First-principles data

compound	system	functional	thermoelectric power (TEP) at 300 K with doping of 1e+18 per cubic centimetre [μV/K]	thermoelectric power (TEP) at 300 K with doping of 1e+19 per cubic centimetre [μV/K]	thermoelectric power (TEP) at 300 K with doping of 1e+20 per cubic centimetre [μV/K]	thermoelectric power (TEP) at 300 K with doping of 1e+21 per cubic centimetre [μV/K]
γ-Ca3(PO4)2	free carriers (electrons)	r2SCAN with spin–orbit coupling	-636	-438	-242	-78